Compound & Space group & Method & Adsorption energy of H by HSE06+D4 [eV] \\
\hline
IrMoTi2 (110) surface & Fm-3m & the study of adsorption in HSE06+D4 (starting from r2SCAN's structures) & -1.41 \\
BiRhDy (11-21) surface & P-62m & the study of adsorption in HSE06+D4 (starting from r2SCAN's structures) & -0.72 \\